## CaRh₂Ga₉ (space group P6/mmm, No. 191)
r²SCAN results
unit cell volume (12 atoms): 216.1 Å³
volume per atom: 18.01 Å³

## Sr₂ZrNbO₆ (space group P4/m, No. 83)
GGA-PBEsol results
unit cell volume: 133.2 Å³
number of formula units Z: 1

## BaGdCuTeSe₂ (space group Cmcm, No. 63)
r2SCAN+rVV10 results
unit cell volume (24 atoms): 682.1 Å³

## LaP₃O₉ (space group C2/m, No. 12)
r²SCAN results
unit cell volume (52 atoms): 736.3 Å³